SevenNet-l3i5 (machine-learned potential) gives Ti2GeO6 (space group No. 5) a unit cell volume of 331.9 Å³, a number of atoms in the cell of 18 and a volume per atom of 18.44 Å³. DFT-r2SCAN gives FeTi2S2Se2 (space group No. 12) a unit cell volume (Z = 2) of 230.1 Å³ and a volume per atom of 16.44 Å³. B3LYP predicts that InI (space group Cmcm) (remark: it relaxed far from the starting structure) has a unit cell volume (Z = 4) of 569.5 Å³ and a volume per atom of 71.19 Å³. revPBE predicts that Zn4Se3S (space group P-43m) has a unit cell volume (8 atoms) of 185.5 Å³. PET-OMAD-S (machine-learned potential) gives NbRuSi (space group No. 187) a unit cell volume of 43.57 Å³, a number of atoms in the cell of 3 and a volume per atom of 14.52 Å³. PET-OMat-S (machine-learned potential) gives rock-salt TaC (space group Fm-3m) a unit cell volume of 89.77 Å³ and a number of atoms in the cell of 8. DFT-r2SCAN gives U2TlSe6 (space group No. 71) a unit cell volume of 500.3 Å³ and a number of atoms in the cell of 18. DFT-PBE predicts that D03 Fe3Si has a unit cell volume (Z = 4) of 175.6 Å³. DFT-PBEsol gives ScAlN2 (space group No. 123) a unit cell volume of 39.66 Å³ and a number of formula units Z of 1. DFT-PBE gives Cs5CrS4 (space group No. 137) a unit cell volume (Z = 2) of 834.6 Å³ and a volume per atom of 41.73 Å³. DFT-PBE predicts that Fe7Co (space group No. 65) has a unit cell volume of 183.9 Å³, a number of atoms in the cell of 16 and a volume per atom of 11.50 Å³. DFT-r2SCAN gives LuPd2Si2 (space group No. 139) a unit cell volume of 165.1 Å³ and a number of formula units Z of 2. DFT-PBEsol gives Nb5Ni (space group P4/mmm) a unit cell volume of 98.16 Å³ and a number of formula units Z of 1. DFT-r2SCAN predicts that Rh5SnB2 (space group No. 71) has a unit cell volume of 207.7 Å³ and a number of formula units Z of 2. r2SCAN+U predicts that Cs5Na4Ce3F18 (space group No. 8) has a unit cell volume of 1160 Å³, a number of formula units Z of 2 and a volume per atom of 19.34 Å³. DFT-PBEsol predicts that La2Ni2SnSiAs2 (space group No. 99) has a unit cell volume of 166.5 Å³, a number of formula units Z of 1 and a volume per atom of 20.82 Å³. r2SCAN+U gives Ni2VBO6 (space group No. 62) a unit cell volume (Z = 4) of 365.6 Å³ and a volume per atom of 9.140 Å³. r2SCAN+U predicts that CrZr2O6 (space group P-1) has a unit cell volume of 97.11 Å³, a number of formula units Z of 1 and a volume per atom of 10.79 Å³. DFT-PBE gives Ba3GeS4 (space group Pm-3m) a unit cell volume of 244.8 Å³ and a number of atoms in the cell of 8. DFT-r2SCAN gives RuCoPdNiSi8 (space group No. 8) a unit cell volume (Z = 2) of 337.8 Å³ and a volume per atom of 14.07 Å³. rev-vdW-DF2 predicts that BaCuSi (space group No. 194) has a unit cell volume (Z = 2) of 149.4 Å³ and a volume per atom of 24.90 Å³. HISS predicts that α-Ta2C (space group No. 164) has a unit cell volume (Z = 1) of 40.85 Å³. PET-OMat-S (machine-learned potential) predicts that ScGaN2 (space group No. 12) has a unit cell volume (16 atoms) of 172.1 Å³. r2SCAN+U gives LiFe4GaO8 (space group No. 216) a unit cell volume of 588.6 Å³, a number of atoms in the cell of 56 and a volume per atom of 10.51 Å³. PET-OMAD-S (machine-learned potential) gives Au2CuSn3 (space group No. 164) a unit cell volume (12 atoms) of 252.2 Å³ and a volume per atom of 21.01 Å³. DFT-r2SCAN predicts that Ca5PdZn4 (space group P4/mmm) has a unit cell volume of 236.9 Å³, a number of formula units Z of 1 and a volume per atom of 23.69 Å³. DFT-r2SCAN predicts that CaAl2Ge2 (space group No. 164) has a unit cell volume (Z = 1) of 107.7 Å³. SevenNet-l3i5 (machine-learned potential) gives TaRu3 (space group No. 194) a unit cell volume (Z = 2) of 119.5 Å³ and a volume per atom of 14.94 Å³. DFT-r2SCAN predicts that Ca2La3Nb3O14 (space group P1) has a unit cell volume of 307.6 Å³, a number of atoms in the cell of 22 and a volume per atom of 13.98 Å³. EAM (force field) predicts that Cu5Co4Ni (space group No. 123) (remark: doubtful: it relaxed to a cell whose proportions differ from the given one's by over 8%) has a unit cell volume of 116.9 Å³ and a number of atoms in the cell of 10. DFT-r2SCAN predicts that Y2Zr4Al3C3 (space group No. 15) has a unit cell volume (48 atoms) of 874.1 Å³. DFT-PBEsol gives Cu2ZnSiSeSTe2 (space group Cm) a unit cell volume (Z = 2) of 358.0 Å³ and a volume per atom of 22.37 Å³.